First-principles data

When K2SnGeBr6 (R3) is calculated with r2SCAN+rVV10, the computed least direct gap is 1.79 eV and the computed band gap with spin-orbit coupling is 1.61 eV.

We ran r2SCAN+rVV10 on monoclinic La<sub>2</sub>Cl<sub>5</sub> (P2<sub>1</sub>/m) (at 300 K) and found that its lattice thermal conductivity is 2.6 W/(m K), its isotopically pure lattice thermal conductivity is 2.6 W/(m K), its lattice thermal conductivity in 100 nm grains is 1.8 W/(m K), its lattice thermal diffusivity is 1.8 mm²/s, its isochoric heat capacity is 1.42 MJ/(m³ K) and its heat capacity weighted anharmonic linewidth percent of frequency is 1.8.

When Li2PdSe2 (Cmc21) is calculated with r²SCAN, the computed least direct gap is 1.24 eV.

We ran r2SCAN+rVV10 on rhombohedral HgK<sub>4</sub>Sb<sub>2</sub> (R-3m) (at 300 K) and found that its median free path (heat carriers) is 19 nm, its median speed (heat carriers) is 1.5 km/s and its median lifetime (heat carriers) is 12 ps.

We ran r²SCAN on tetragonal Ga<sub>2</sub>Co<sub>2</sub>Ca (I4/mmm) and found that its unscreened plasma energy of free electrons is 1.74 eV, its least unscreened plasma energy over polarisations is 0.77 eV, its lowest plasmon is 13.97 eV, its plasmonic quality −ε1/ε2 at 633 nm is 0.13, its sunlight absorbed by an opaque piece is 42 % and its daylight through a 10 nm film is 25 %.

We ran r²SCAN on YNi5B2 (Immm) and found that its volume is 11.0 Å³/atom.

When monoclinic UCr<sub>2</sub>Tl<sub>2</sub>Se<sub>6</sub> (C2/m) is calculated with r2SCAN+rVV10, the field gradient Vzz (Tl) is -10.9 ×10²¹ V/m², the field gradient's asymmetry (Tl) is 0.03, the field gradient Vzz (Cr) is -0.76 ×10²¹ V/m², the field gradient's asymmetry (Cr) is 0.24, the quadrupole coupling size (Cr) is 2.75 MHz and the highest NQR line (Cr) is 1.39 MHz.

When holes in rhombohedral HoTlS<sub>2</sub> (R-3m) is calculated with HSE06, the Seebeck coefficient at 300 K (doping 1e+18 per cm³) is 367 μV/K, the Seebeck coefficient at 300 K (doping 1e+19 per cm³) is 181 μV/K and the Seebeck coefficient at 300 K (doping 1e+20 per cm³) is 54 μV/K.

When tetragonal GaSrBa<sub>2</sub>O (P4/mmm) is calculated with HSE06, the elastic constant C33 is 71.15 GPa, the elastic constant C44 is 26.89 GPa, the Poisson's ratio (Hill average) is 0.237, the longitudinal speed of sound in a polycrystal is 3.653 km/s, the transverse speed of sound in a polycrystal is 2.145 km/s and the elastic Debye temperature is 226.3 K.

We ran r²SCAN on triclinic Zr<sub>9</sub>YO<sub>20</sub> (P1) and found that its hydrostatic bulk modulus is 153 GPa.

When monoclinic PtGeS<sub>3</sub> (C2/m) is calculated with r2SCAN+rVV10, the volume is 21.6 Å³/atom.

When hexagonal Sc<sub>2</sub>SbTe (P6<sub>3</sub>/mmc) is calculated with r2SCAN+rVV10, at 300 K with vibrations, the volume at 300 K with vibrations by r2SCAN is 25.52 Å³ per atom.